DFT results

According to LDA, ScCl2Br in C2/m, No. 12 has a unit cell volume of 402.2 Å³ and a number of formula units Z of 4.
At the PBEsol level, Li2HfPt2Ag in P4/mmm, No. 123 shows a unit cell volume (6 atoms) of 92.64 Å³.
According to PBE+D3(BJ), tin(IV) oxide in P-3m1, No. 164 has a unit cell volume (3 atoms) of 40.82 Å³.
According to LDA, Cd5HgSe6 in P3m1, No. 156 has a unit cell volume of 331.8 Å³ and a number of formula units Z of 1.
At the PET-OMat-S (machine-learned potential) level, RuV2NbO8 in C2/m, No. 12 shows a unit cell volume of 262.5 Å³ and a number of atoms in the cell of 24.
According to rVV10, C6H10N4O in P-1, No. 2 has a unit cell volume of 415.7 Å³, a number of formula units Z of 2 and a volume per atom of 9.899 Å³.
At the r²SCAN level, BaRh2Bi2 in I4/mmm, No. 139 shows a unit cell volume of 265.3 Å³, a number of formula units Z of 2 and a volume per atom of 26.53 Å³.
At the PET-OMat-S (machine-learned potential) level, GaAl3PAs3 in Amm2, No. 38 shows a unit cell volume of 366.4 Å³ and a number of formula units Z of 2.
According to PBE+D3(BJ), CuAg2TeS3Cl in Cm, No. 8 has a unit cell volume of 360.2 Å³ and a number of formula units Z of 2.
At the PBEsol level, SrLi2Y3S6 in C2/m, No. 12 shows a unit cell volume (Z = 2) of 507.8 Å³.
At the PBEsol level, AgNi8CuSn2 in P3m1, No. 156 shows a unit cell volume (Z = 1) of 149.1 Å³.
At the r²SCAN level, Ir8Pd3Hg4Ga3Al6 in Pmm2, No. 25 shows a unit cell volume (Z = 1) of 364.1 Å³.
According to r2SCAN+rVV10, Hg3Te2Se in P31 has a unit cell volume (Z = 3) of 527.4 Å³.
According to PET-MAD-S 1.6 (machine-learned potential), MgCd2SeTe2 in P3m1, No. 156 has a unit cell volume (6 atoms) of 193.5 Å³ and a volume per atom of 32.25 Å³.
At the r2SCAN+rVV10 level, chromic anhydride in Pnma, No. 62 shows a unit cell volume of 192.8 Å³, a number of atoms in the cell of 16 and a volume per atom of 12.05 Å³.
According to r2SCAN+D3, 1T-stannic selenide has a unit cell volume (3 atoms) of 78.87 Å³.